HSE06 + spin-orbit coupling gives hole carriers in Zr₂Ni₂AlBi in I-42d, #122 a S (300 K, doping 1e+18 cm⁻³) of 657 uV/K, a S (300 K, doping 1e+19 cm⁻³) of 460 uV/K, a S (300 K, doping 1e+20 cm⁻³) of 269 uV/K and a S (300 K, doping 1e+21 cm⁻³) of 116 uV/K.